Computed values

| compound | space group | method | result | observed |
|---|---|---|---|---|
| C₁₅H₂₂AlNO | #2 | r2SCAN+rVV10 shifted to the HSE06 gap | long-wavelength refractive index 1.70; high-frequency dielectric constant 2.89; real part of the complex refractive index at 589 nm 1.74; long-wavelength refractive-index anisotropy 0.309; birefringence value (Δn) at λ = 589 nm 0.364; ν_d 22 | - |
| Sr₃CaF₈ | #139 | r2SCAN shifted to the HSE06 gap | long-wavelength refractive index 1.46; high-frequency dielectric constant 2.13; real part of the complex refractive index at 589 nm 1.47; long-wavelength refractive-index anisotropy 0.000; birefringence value (Δn) at λ = 589 nm 0.000; ν_d 110 | - |
| AuNb(PO4)2 | C2/m | r2SCAN shifted to the HSE06 gap | long-wavelength refractive index 1.83; high-frequency dielectric constant 3.34; real part of the complex refractive index at 589 nm 1.90; long-wavelength refractive-index anisotropy 0.035; birefringence value (Δn) at λ = 589 nm 0.052; direct-transition absorption onset at α = 1 × 10⁴ cm⁻¹ 2.66 eV | - |
| GeBi₂Po₄ | #166 | r2SCAN+rVV10 shifted to the HSE06 gap | long-wavelength refractive index 7.68; high-frequency dielectric constant 59.0; real part of the complex refractive index at 589 nm 2.60; long-wavelength refractive-index anisotropy 0.225; birefringence value (Δn) at λ = 589 nm 0.554; direct-transition absorption onset at α = 1 × 10⁴ cm⁻¹ 0.58 eV | - |
| KTaI₃Cl₃ | #160 | r2SCAN shifted to the HSE06 gap + spin-orbit coupling | long-wavelength refractive index 2.14; high-frequency dielectric constant 4.57; real part of the complex refractive index at 589 nm 2.53; long-wavelength refractive-index anisotropy 0.111; birefringence value (Δn) at λ = 589 nm 0.248; direct-transition absorption onset at α = 1 × 10⁴ cm⁻¹ 1.74 eV | - |
| Cs₂SrCuCl₆ | #139 | r2SCAN+rVV10 shifted to the HSE06 gap | long-wavelength refractive index 1.71; high-frequency dielectric constant 2.91; real part of the complex refractive index at 589 nm 1.74; long-wavelength refractive-index anisotropy 0.087; birefringence value (Δn) at λ = 589 nm 0.115; ν_d 21 | - |
| inverse spinel copper(II) gallate | #74 | r2SCAN shifted to the HSE06 gap | long-wavelength refractive index 1.98; high-frequency dielectric constant 3.91; real part of the complex refractive index at 589 nm 2.04; long-wavelength refractive-index anisotropy 0.086; birefringence value (Δn) at λ = 589 nm 0.098; ν_d 19 | - |
| C₁₆H₁₆Np | #14 | r2SCAN+rVV10 shifted to the HSE06 gap | long-wavelength refractive index 1.91; high-frequency dielectric constant 3.64; real part of the complex refractive index at 589 nm 1.97; long-wavelength refractive-index anisotropy 0.067; birefringence value (Δn) at λ = 589 nm 0.066; direct-transition absorption onset at α = 1 × 10⁴ cm⁻¹ 3.56 eV | - |
| KCoZrS₃ | #63 | r2SCAN shifted to the HSE06 gap | long-wavelength refractive index 2.90; high-frequency dielectric constant 8.43; real part of the complex refractive index at 589 nm 2.95; long-wavelength refractive-index anisotropy 0.904; birefringence value (Δn) at λ = 589 nm 0.779; direct-transition absorption onset at α = 1 × 10⁴ cm⁻¹ 1.36 eV | - |
| Ba₂PuSbO₆ | #87 | r2SCAN shifted to the HSE06 gap | long-wavelength refractive index 2.02; high-frequency dielectric constant 4.08; real part of the complex refractive index at 589 nm 2.10; long-wavelength refractive-index anisotropy 0.079; birefringence value (Δn) at λ = 589 nm 0.131; direct-transition absorption onset at α = 1 × 10⁴ cm⁻¹ 2.78 eV | - |
| Cs₅P₂I | #140 | r2SCAN+rVV10 shifted to the HSE06 gap | long-wavelength refractive index 2.34; high-frequency dielectric constant 5.49; real part of the complex refractive index at 589 nm 2.60; long-wavelength refractive-index anisotropy 0.100; birefringence value (Δn) at λ = 589 nm 0.069; direct-transition absorption onset at α = 1 × 10⁴ cm⁻¹ 1.11 eV | - |
| C₈H₇BaNO₅ | #2 | r2SCAN+rVV10 shifted to the HSE06 gap | long-wavelength refractive index 1.80; high-frequency dielectric constant 3.22; real part of the complex refractive index at 589 nm 1.85; long-wavelength refractive-index anisotropy 0.374; birefringence value (Δn) at λ = 589 nm 0.424; ν_d 20 | - |
| FeI₃Br₄ | #44 | r2SCAN+U+rVV10 shifted to the HSE06 gap | long-wavelength refractive index 2.26; high-frequency dielectric constant 5.09; real part of the complex refractive index at 589 nm 2.72; long-wavelength refractive-index anisotropy 0.576; birefringence value (Δn) at λ = 589 nm 1.010; direct-transition absorption onset at α = 1 × 10⁴ cm⁻¹ 2.03 eV | - |
| La₂ScTaO₇ | #74 | r2SCAN shifted to the HSE06 gap | long-wavelength refractive index 2.05; high-frequency dielectric constant 4.20; real part of the complex refractive index at 589 nm 2.09; long-wavelength refractive-index anisotropy 0.041; birefringence value (Δn) at λ = 589 nm 0.045; ν_d 37 | - |
| LiCaNpO₅ | #15 | r2SCAN shifted to the HSE06 gap + spin-orbit coupling | long-wavelength refractive index 2.01; high-frequency dielectric constant 4.05; real part of the complex refractive index at 589 nm 2.09; long-wavelength refractive-index anisotropy 0.073; birefringence value (Δn) at λ = 589 nm 0.045; direct-transition absorption onset at α = 1 × 10⁴ cm⁻¹ 2.88 eV | - |
| CaAgAlF6 | P-31c | r2SCAN shifted to the HSE06 gap | long-wavelength refractive index 1.47; high-frequency dielectric constant 2.16; real part of the complex refractive index at 589 nm 1.48; long-wavelength refractive-index anisotropy 0.017; birefringence value (Δn) at λ = 589 nm 0.018; ν_d 88 | - |
| Sr₃CaTe₄ | #65 | r2SCAN+rVV10 shifted to the HSE06 gap | long-wavelength refractive index 2.36; high-frequency dielectric constant 5.55; real part of the complex refractive index at 589 nm 2.53; long-wavelength refractive-index anisotropy 0.001; birefringence value (Δn) at λ = 589 nm 0.001; direct-transition absorption onset at α = 1 × 10⁴ cm⁻¹ 3.20 eV | - |
| C₁₅H₁₈N₄ | #2 | r2SCAN+rVV10 shifted to the HSE06 gap | long-wavelength refractive index 2.01; high-frequency dielectric constant 4.03; real part of the complex refractive index at 589 nm 2.52; long-wavelength refractive-index anisotropy 0.985; birefringence value (Δn) at λ = 589 nm 2.040; direct-transition absorption onset at α = 1 × 10⁴ cm⁻¹ 2.34 eV | - |
| LiAgSnBr₄ | #74 | r2SCAN+rVV10 shifted to the HSE06 gap | long-wavelength refractive index 2.11; high-frequency dielectric constant 4.47; real part of the complex refractive index at 589 nm 2.22; long-wavelength refractive-index anisotropy 0.004; birefringence value (Δn) at λ = 589 nm 0.007; ν_d 14 | - |
| Cs₂TaSI₅ | #107 | r2SCAN+rVV10 shifted to the HSE06 gap | long-wavelength refractive index 2.19; high-frequency dielectric constant 4.81; real part of the complex refractive index at 589 nm 2.48; long-wavelength refractive-index anisotropy 0.056; birefringence value (Δn) at λ = 589 nm 0.254; direct-transition absorption onset at α = 1 × 10⁴ cm⁻¹ 2.16 eV | - |
| Na2SrP4O12 | P4/nbm | r2SCAN shifted to the HSE06 gap | long-wavelength refractive index 1.57; high-frequency dielectric constant 2.47; real part of the complex refractive index at 589 nm 1.58; long-wavelength refractive-index anisotropy 0.012; birefringence value (Δn) at λ = 589 nm 0.012; ν_d 83 | - |
| BaYF₅ | #15 | r2SCAN shifted to the HSE06 gap | long-wavelength refractive index 1.54; high-frequency dielectric constant 2.37; real part of the complex refractive index at 589 nm 1.55; long-wavelength refractive-index anisotropy 0.017; birefringence value (Δn) at λ = 589 nm 0.017; ν_d 98 | - |
| Ba₃Ge₂P₄ | #15 | r2SCAN+rVV10 shifted to the HSE06 gap | long-wavelength refractive index 2.96; high-frequency dielectric constant 8.74; real part of the complex refractive index at 589 nm 3.55; long-wavelength refractive-index anisotropy 0.138; birefringence value (Δn) at λ = 589 nm 0.293; direct-transition absorption onset at α = 1 × 10⁴ cm⁻¹ 1.53 eV | - |
| Rb₂Mg₃PaF₁₂ | #166 | r2SCAN shifted to the HSE06 gap | long-wavelength refractive index 1.44; high-frequency dielectric constant 2.07; real part of the complex refractive index at 589 nm 1.45; long-wavelength refractive-index anisotropy 0.010; birefringence value (Δn) at λ = 589 nm 0.010; ν_d 96 | - |
| WMoSe2S2 | P3m1 | r2SCAN shifted to the HSE06 gap + spin-orbit coupling | long-wavelength refractive index 3.51; high-frequency dielectric constant 12.3; real part of the complex refractive index at 589 nm 4.36; long-wavelength refractive-index anisotropy 0.759; birefringence value (Δn) at λ = 589 nm 1.503; direct-transition absorption onset at α = 1 × 10⁴ cm⁻¹ 1.71 eV | - |
| CaGd₂S₂F₄ | #139 | r2SCAN shifted to the HSE06 gap | long-wavelength refractive index 2.13; high-frequency dielectric constant 4.52; real part of the complex refractive index at 589 nm 2.21; long-wavelength refractive-index anisotropy 0.144; birefringence value (Δn) at λ = 589 nm 0.184; direct-transition absorption onset at α = 1 × 10⁴ cm⁻¹ 3.19 eV | - |
| Li₂CaHfSe₄ | #10 | r2SCAN shifted to the HSE06 gap | long-wavelength refractive index 2.58; high-frequency dielectric constant 6.68; real part of the complex refractive index at 589 nm 2.81; long-wavelength refractive-index anisotropy 0.190; birefringence value (Δn) at λ = 589 nm 0.265; direct-transition absorption onset at α = 1 × 10⁴ cm⁻¹ 1.74 eV | - |
| Ac₃O₄Br | #63 | r2SCAN shifted to the HSE06 gap | long-wavelength refractive index 1.89; high-frequency dielectric constant 3.59; real part of the complex refractive index at 589 nm 1.93; long-wavelength refractive-index anisotropy 0.002; birefringence value (Δn) at λ = 589 nm 0.001; ν_d 39 | - |
| Tl₄SnSe₄ | #14 | r2SCAN+rVV10 shifted to the HSE06 gap | long-wavelength refractive index 3.08; high-frequency dielectric constant 9.47; real part of the complex refractive index at 589 nm 3.83; long-wavelength refractive-index anisotropy 0.077; birefringence value (Δn) at λ = 589 nm 0.197; direct-transition absorption onset at α = 1 × 10⁴ cm⁻¹ 1.80 eV | - |
| Tl2DyBiS4 | P2/m | r2SCAN+rVV10 shifted to the HSE06 gap | long-wavelength refractive index 3.04; high-frequency dielectric constant 9.26; real part of the complex refractive index at 589 nm 3.59; long-wavelength refractive-index anisotropy 0.083; birefringence value (Δn) at λ = 589 nm 0.225; direct-transition absorption onset at α = 1 × 10⁴ cm⁻¹ 1.93 eV | - |
| BaGeO₃ (barium metagermanate) | #2 | r2SCAN shifted to the HSE06 gap | long-wavelength refractive index 1.74; high-frequency dielectric constant 3.01; real part of the complex refractive index at 589 nm 1.76; long-wavelength refractive-index anisotropy 0.011; birefringence value (Δn) at λ = 589 nm 0.011; ν_d 49 | BaGeO3 (hexagonal): refractive index 1.678 (at 589 nm, least principal value) |
| CuCoF₄ | #65 | r2SCAN+U shifted to the HSE06 gap | long-wavelength refractive index 1.56; high-frequency dielectric constant 2.43; real part of the complex refractive index at 589 nm 1.58; long-wavelength refractive-index anisotropy 0.034; birefringence value (Δn) at λ = 589 nm 0.036; ν_d 43 | - |